Simulation summary

Crystal; Symmetry; Functional; Result
Y3SnSe2; Immm; r²SCAN+rVV10; "elastic shear modulus 45.2 GPa; E-modulus 112 GPa; negative ratio of transverse to axial strain 0.24; density ρ 5.81 g/cc; bulk modulus (K) 72.4 GPa; Ranganathan–Ostoja-Starzewski anisotropy index 1.1"
NbV6Mo; Amm2; DFT-r2SCAN; "elastic shear modulus 49.1 GPa; E-modulus 133 GPa; negative ratio of transverse to axial strain 0.36; density ρ 7.16 g/cc; bulk modulus (K) 156 GPa; Ranganathan–Ostoja-Starzewski anisotropy index 0.72"
La2GaN3; C2/c; DFT-r2SCAN; "elastic shear modulus 64 GPa; E-modulus 166 GPa"
MoMn2B4; Immm; DFT-r2SCAN; "elastic shear modulus 205 GPa; E-modulus 488 GPa; negative ratio of transverse to axial strain 0.19; density ρ 6.92 g/cc; bulk modulus (K) 259 GPa; Ranganathan–Ostoja-Starzewski anisotropy index 0.05"